DFT results

HSE06 with spin–orbit coupling predicts that hole-type charge carriers in NbAs (niobium arsenide) in I4₁md has a Seebeck coefficient at 900 K and a carrier concentration of 1e+18 cm⁻³ of -4 μV K⁻¹, a Seebeck coefficient at 900 K and a carrier concentration of 1e+19 cm⁻³ of -1 μV K⁻¹, a Seebeck coefficient at 900 K and a carrier concentration of 1e+20 cm⁻³ of 22 μV K⁻¹ and a Seebeck coefficient at 900 K and a carrier concentration of 1e+21 cm⁻³ of 70 μV K⁻¹.

HSE06 with spin–orbit coupling predicts that rock-salt lead(II) telluride has an intrinsic electrical conductivity divided by the relaxation time at 300 K of 0.046 ×10¹⁸ per Ω m s, an intrinsic electrical conductivity divided by the relaxation time at 600 K of 0.91 ×10¹⁸ per Ω m s and an intrinsic electrical conductivity divided by the relaxation time at 900 K of 3.6 ×10¹⁸ per Ω m s.